Sn3Pd2RhLa3 (P-62m), lanthanum vacancy diffusion, path: the easiest that leads in all three directions / r²SCAN on a learned potential's paths / energy barrier for 3D migration 2.92 eV
Zn3RhSr (P4/nmm), strontium vacancy diffusion, path: the easiest that leads in all three directions / r²SCAN on a learned potential's paths / energy barrier for 3D migration 1.78 eV